DFT results

crystal & space group & theory & result \\
\hline
monoclinic Cs2Ce2TiS6 & #12 & r2SCAN+rVV10 & magnetisation 0.070 T; spin polarisation at Fermi level 100 % \\
orthorhombic RbPb2PuCl8 & #47 & r2SCAN+rVV10 & magnetisation 0.17 T \\